DFT results

r2SCAN+rVV10 gives CuIn4AlSe8 (P-42m) (at 300 K) an ω at 50% κph accumulation (100 nm grains) of 37 1/cm and an ω at 90% κph accumulation (100 nm grains) of 68 1/cm.
r2SCAN + spin-orbit coupling gives zincblende GaSb (remark: The undoped crystal's own electrons and holes change the coefficient by 10 μV/K or more up to 10¹⁸ per cm³ at 600 K and up to 10¹⁹ at 900 K, and the second set's often at heavier doping and lower temperature too. Those values, of which some even have their sign reversed, hang on the gap, and on giving electrons and holes the same relaxation time. r2SCAN usually makes a gap too narrow. HSE06 gives these bands a gap of 0.66 eV) an intrinsic Seebeck coefficient at room temperature of -399 μV K⁻¹, an intrinsic Seebeck coefficient at 600 K of -248 μV K⁻¹ and an intrinsic Seebeck coefficient at 900 K of -203 μV K⁻¹.